DFT results

YGe2 (Fddd) by HSE06 hybrid DFT → conventional cell volume 520.2 Å³, number of formula units Z 8
Cu₈Zr (No. 139) by SevenNet-l3i5 (machine-learned potential) → cell volume (Z = 2) 237.7 Å³
La₂Zn₂GeSn (No. 187) by SCAN+rVV10 → unit-cell volume 145.4 Å³, number of atoms in the cell 6
Gd3Sc4InO12 (P3m1) by DFT (PBE) → cell volume 252.6 Å³, number of formula units Z 1, volume per atom 12.63 Å³
GdOH (R-3m) by DFT (PBEsol) → volume of the unit cell (hexagonal axes) 233.1 Å³, number of formula units Z 6
Co₄Ti₃ZrGe₄ (No. 8) by DFT (PBEsol) → unit cell volume 336.4 Å³, number of formula units Z 2
PtLiF₆ (No. 148) by PET-OMat-S (machine-learned potential) → cell volume (hexagonal axes) 319.0 Å³, number of atoms in the cell 24
Sn₂AuZr (No. 123) by TM → conventional cell volume 82.72 Å³, number of atoms in the cell 4, volume per atom 20.68 Å³
stannite ZnCu₂SiTe₄ by r2SCAN+rVV10 → unit cell volume 418.9 Å³, number of formula units Z 2, volume per atom 26.18 Å³
PtCaGeSi₂ (No. 42) by optB88-vdW → cell volume V 377.1 Å³, number of atoms in the cell 20
Ba2Sr5Zn (Pbam) by r2SCAN meta-GGA → unit-cell volume (16 atoms) 826.1 Å³, volume per atom 51.63 Å³
Pd3Cu3Sn2 (Pmm2) by DFT (PBEsol) → volume of the conventional unit cell 118.8 Å³, number of formula units Z 1
GdNi4As12 (Im-3) by PBE+U → cell volume 614.0 Å³, number of formula units Z 2
ZnPr₂O₄ (No. 138) by HSEsol → cell volume V 374.6 Å³, number of formula units Z 4, volume per atom 13.38 Å³
Hg₂SSe (No. 115) by AM05 → conventional cell volume 110.0 Å³, number of formula units Z 1
TiZr₃O₈ (No. 4) by r2SCAN+rVV10 → cell volume V 269.8 Å³, number of formula units Z 2
YPo (No. 225) by r2SCAN meta-GGA → cell volume V (Z = 4) 254.5 Å³, volume per atom 31.81 Å³
HfCu₂Ba₂Se₅ (No. 12) by r2SCAN+rVV10 → unit cell volume 491.8 Å³, number of atoms in the cell 20
VYSe₄ (No. 88) by DFT (PBEsol) → unit-cell volume 580.3 Å³, number of formula units Z 4
RuAu₂O₃ (No. 6) by r2SCAN meta-GGA → unit-cell volume (Z = 12) 964.1 Å³
AlInTlAgF₆ (No. 216) by HISS → unit cell volume (40 atoms) 623.1 Å³, volume per atom 15.58 Å³
Ni₂AuFe (No. 166) by SevenNet-0 (machine-learned potential) → unit cell volume (hexagonal axes, 12 atoms) 165.7 Å³, volume per atom 13.81 Å³
WNb (No. 65) by PET-OMAD-S (machine-learned potential) → conventional cell volume 66.02 Å³, number of atoms in the cell 4
HfRuSn (P-62m) by r2SCAN meta-GGA → conventional cell volume 165.5 Å³, number of atoms in the cell 9
Ag₃PdN (No. 221) by r2SCAN meta-GGA → volume of the unit cell 76.69 Å³, number of formula units Z 1
Hg₃KO₂ (No. 51) by PBE+D3(BJ) → volume of the unit cell (12 atoms) 318.1 Å³
GaInMgO₄ (No. 74) by HSE06 hybrid DFT → cell volume V 315.6 Å³, number of formula units Z 4, volume per atom 11.27 Å³
La₄As₃ (No. 220) by r2SCAN meta-GGA → volume of the unit cell (Z = 4) 785.1 Å³
LuYLi₆P₄ (No. 12) by HISS → unit cell volume 376.3 Å³, number of formula units Z 2
CdNb₅ (No. 65) by DFT-LDA → cell volume V 211.3 Å³, number of atoms in the cell 12
BeCN₂ (No. 122) by HSE06 hybrid DFT → volume of the conventional unit cell (Z = 8) 302.7 Å³
Hg₃ZnCd₄Se₈ (No. 8) by DFT (PBE) → volume of the conventional unit cell (32 atoms) 936.0 Å³